Calculated properties

1. Fm-3m BaO(100) on C2/c ZrMo2O8(001): r2SCAN+rVV10 with HSE06 band edges VBM of BaO relative to ZrMo2O8 3.09 eV, CBM of BaO relative to ZrMo2O8 1.99 eV